Simulation summary

With vdW-DF-cx, we obtain for Au2InSn2Sb (P-4m2) (remark: doubtful: it includes the strain energy of another functional's geometry) a formation energy of -0.1 eV/atom.
With r2SCAN, we obtain for Li4NpO5 (I4/m) a me* of 5.10 m_e.
Calculations on SiSe (Cmc2₁) with r2SCAN + SOC (remark: The undoped crystal's own electrons and holes change the coefficient by 10 μV/K or more up to 10¹⁸ per cm³ at 600 K and up to 10¹⁹ at 900 K, and the second set's often at heavier doping and lower temperature too. Those values, of which some even have their sign reversed, hang on the gap, and on giving electrons and holes the same relaxation time. r2SCAN usually makes a gap too narrow. HSE06 gives these bands a gap of 1.01 eV) yield an intrinsic Saa(300 K) of -844 μV/K, an intrinsic Saa(600 K) of -458 μV/K, an intrinsic Saa(900 K) of -316 μV/K, an intrinsic b-axis thermopower at 300 K of 528 μV/K, an intrinsic b-axis thermopower at 600 K of 417 μV/K and an intrinsic b-axis thermopower at 900 K of 336 μV/K.
Calculations on Ca₅Ag₂N₂ (C2/m) with r2SCAN+rVV10 yield an average interband dielectric loss factor ε″ over the 800–2500 nm band of 13.
Calculations on Cu₂BeGeTe₄ (I-4) with HSE06 yield a computed min. direct gap of 0.99 eV and a computed band gap with SOC of 0.45 eV.
With r2SCAN+rVV10 with HSE06 band edges, we obtain for interstitial Sc in Sr3ScP3 (P21/c) (in the growth that favours it most) (remark: further charges may be stable) a ΔEf(q = +3) with the Fermi energy at the VBM of -3.34 eV, a ΔEf(q = +2) with the Fermi energy at the VBM of -2.07 eV and a ΔEf(q = +1) with the Fermi energy at the VBM of -0.26 eV.
With r2SCAN, we obtain for Rh2SbO6 (P42/mnm) an O 2p electron count per atom (filled states) of 4.9 and an EF-referenced center of mass of the occupied O 2p partial DOS of -4.54 eV.
Calculations on SnPtS₂Se₂ (C2/m) (+0.8% uniaxial strain parallel to [001]) with r2SCAN+D3(BJ) yield a min. optical phonon freq. at Γ (imag. as negative) of 87.35 1/cm.
With r2SCAN, we obtain for Sr₂Pt₂Si (C2/c) a lightness in the CIE L*a*b* color space of 78, a CIELAB a* of 1, a b* value of 4 and a C*ab of 4.
Calculations on Y₃Mg₂Ru (Cmmm) with r2SCAN yield an ε′(633 nm) of 0.60 and an absorptive part ε2 of the complex permittivity for 633 nm light of 20.
Calculations on Li3Y2PuTe6 (C2/m) with HSE06 yield a computed Eg of 1.6 eV.
Calculations on the (110) surface of InAl2N3 (Cmc21) (ending in InAlN over N, from the bulk band edges) with HSE06 yield a VBM depth below vacuum of 6.3 eV.
Calculations on Tl₂PdF₄ (I4/mmm) with r2SCAN yield a me* in the ab plane of 2.1 m_e and an effective electron mass in the c direction of 8.9 m_e.
With r2SCAN, we obtain for glassy Mo₄Si (remark: a learned potential made the glass; this method failed its lab check) a κ_total(100 K) of 2.33 W/(m·K), a κ_total(150 K) of 3.32 W/(m·K), a κ_total(200 K) of 4.26 W/(m·K), a κ_total(250 K) of 5.18 W/(m·K), a κ_total(400 K) of 7.91 W/(m·K) and a κ_total(500 K) of 9.76 W/(m·K).
Calculations on the junction between Si and Si₁₋ₓGeₓ (x = 0.5625) (substrate: Si₀.₄₃₇₅Ge₀.₅₆₂₅(001)) with HSE06 + SOC yield an electron barrier from Si into Si₀.₄₃₇₅Ge₀.₅₆₂₅ of 0.503 eV, a hole barrier from Si into Si₀.₄₃₇₅Ge₀.₅₆₂₅ of -0.295 eV, a computed Eg(Si) of 0.750 eV and a computed Eg(Si₀.₄₃₇₅Ge₀.₅₆₂₅) of 0.958 eV.
Calculations on BaLa₂ZnO₅ (I4/mcm) with r2SCAN yield a shear modulus of 59.3 GPa, a modulus of elasticity of 152 GPa, a Poisson's coefficient ν of 0.28, a calculated density of 6.74 g/cc, a bulk modulus (K) of 118 GPa and an elastic anisotropy index Aᵁ of 0.03.